Within r2SCAN meta-GGA, a random alloy of Bi0.25Eu0.75VO4 (I41/amd) is found to have a mean nearest neighbour distances (Bi–O) of 2.44 Å and a mean nearest neighbour distances (Eu–O) of 2.42 Å.
Co2O(AsO4) (Pnnm) was studied in r2SCAN+U, where its computed band gap equals 0.16 eV.
R-3m Sb(01-15) on top of Pbcn W2C(010) was studied in r2SCAN+rVV10, where its work of separation equals 2.44 J/m², its shortest distance across equals 2.27 Å and its contact potential equals -0.58 eV.
Within DFT (PBEsol), tetragonal PdAu4Ag3 (I4/mmm) is found to have a bulk modulus of 157 GPa.
monoclinic Cu2NiSiSe2Te2 (C2) was studied in HSE06 hybrid DFT, where its computed band gap equals 0.00 eV.
Within r2SCAN with HSE06 band edges, a N_Se center in tetragonal Cu3PSe4 (I-42m) (Δμ at the growth limit of lowest defect ΔHf) is found to have a formation energy with Fermi level at valence band top (charge 0) of 2.23 eV and a formation energy with Fermi level at valence band top (charge -1) of 2.26 eV.
N-type carriers in monoclinic CaB12H12 (C2/c) was studied in HSE06 with spin–orbit coupling, where its Seebeck coefficient at 900 K (doping 1e+18 per cm³) equals -584 μV/K, its Seebeck coefficient at 900 K (doping 1e+19 per cm³) equals -386 μV/K, its Seebeck coefficient at 900 K (doping 1e+20 per cm³) equals -199 μV/K and its Seebeck coefficient at 900 K (doping 1e+21 per cm³) equals -73 μV/K.
A neutral V_Si center (site 7 of 8) in triclinic ordered Hf0.5Ti0.5NiSi4 (P1) (36-atom supercell) was studied in HSE06 hybrid DFT, where its density of states within about 0.4 eV of the Fermi level equals 0.311 states/eV per atom.